First-principles data

| crystal | symmetry | method | remark | result |
|---|---|---|---|---|
| NiPdZr$_{2}$Si$_{4}$ | Pm, no. 6 | r2SCAN | - | volume of the unit cell (8 atoms) 126.1 Å³; volume per atom 15.76 Å³ |
| Pt$_{2}$Se$_{3}$ | C2/m, no. 12 | r2SCAN | - | volume of the unit cell (20 atoms) 429.8 Å³ |
| zinc-blende AlAs | F$\bar{4}$3m, no. 216 | PBE | - | volume of the unit cell 188.5 Å³; number of formula units Z 4; volume per atom 23.56 Å³ |
| CaGeB$_{2}$O$_{6}$ | C2/c, no. 15 | r2SCAN | - | volume of the unit cell 346.8 Å³; number of formula units Z 4 |
| Ca$_{2}$C$_{2}$At | C2/c, no. 15 | PET-MAD-S 1.6 (machine-learned potential) | - | volume of the unit cell (20 atoms) 468.5 Å³; volume per atom 23.43 Å³ |
| InSH | Pm, no. 6 | PET-MAD-S 1.6+D3(BJ) (machine-learned potential) | doubtful | volume of the unit cell 130.2 Å³; number of formula units Z 2 |
| C6F6 | P21/c | PET-MAD-S 1.6+D3(BJ) (machine-learned potential) | doubtful: it relaxed to a cell whose proportions differ from the given one's by over 8% | volume of the unit cell (Z = 2) 289.7 Å³ |
| Nb$_{3}$Ta$_{4}$ | P6/mmm, no. 191 | PBEsol | - | volume of the unit cell (Z = 1) 126.3 Å³ |
| Al$_{4}$CuCo$_{2}$Ru | I4/mmm, no. 139 | PBEsol | - | volume of the unit cell (Z = 2) 194.5 Å³ |
| ordered Ga$_{0.4}$Al$_{0.6}$As$_{0.4}$Sb$_{0.2}$P$_{0.4}$ | Cm, no. 8 | PET-OMAD-S (machine-learned potential) | - | volume of the unit cell (20 atoms) 456.4 Å³ |
| Be$_{2}$Cd$_{3}$S$_{4}$Se | R3m, no. 160 | HSE06 | - | volume of the unit cell (hexagonal axes, Z = 3) 641.3 Å³; volume per atom 21.38 Å³ |
| Al$_{13}$Tl$_{3}$S$_{21}$ | Cm, no. 8 | r2SCAN | - | volume of the unit cell 3448 Å³; number of atoms in the cell 148; volume per atom 23.30 Å³ |
| AlGa$_{3}$NAs$_{3}$ | Pmm2, no. 25 | r2SCAN | - | volume of the unit cell 155.4 Å³; number of atoms in the cell 8 |
| Cu$_{4}$Si | Im$\bar{3}$m, no. 229 | AM05 | - | volume of the unit cell (10 atoms) 146.8 Å³ |
| HfCaF$_{6}$ | C2/m, no. 12 | LDA | - | volume of the unit cell (Z = 2) 290.5 Å³ |
| MgCdTe2 | P-4m2 | PBEsol | - | volume of the unit cell 270.1 Å³; number of formula units Z 2 |
| OsSr$_{2}$O$_{2}$S$_{2}$ | Imm2, no. 44 | vdW-DF-C09 | - | volume of the unit cell (14 atoms) 253.1 Å³ |
| RuY$_{4}$Sb | C2/c, no. 15 | r2SCAN | - | volume of the unit cell (24 atoms) 670.3 Å³ |
| NbTa$_{3}$AsN$_{3}$ | Cm, no. 8 | r2SCAN | - | volume of the unit cell 199.1 Å³; number of formula units Z 2 |
| cubic perovskite TiLaO$_{3}$ | - | PET-MAD-S 1.6 (machine-learned potential) | - | volume of the unit cell 60.69 Å³; number of formula units Z 1; volume per atom 12.14 Å³ |
| B$_{2}$O$_{3}$ | I2$_{1}$3, no. 199 | r2SCAN | - | volume of the unit cell 2623 Å³; number of atoms in the cell 60; volume per atom 43.71 Å³ |
| Si2GeO6 | C2 | MACE-MPA-0 (machine-learned potential) | - | volume of the unit cell 244.8 Å³; number of atoms in the cell 18 |
| Au$_{6}$TeSe$_{6}$ | R$\bar{3}$m, no. 166 | PBEsol | - | volume of the unit cell (hexagonal axes, Z = 3) 894.8 Å³ |
| Os$_{2}$ReU$_{2}$ | Cmcm, no. 63 | r2SCAN | - | volume of the unit cell (Z = 4) 347.0 Å³ |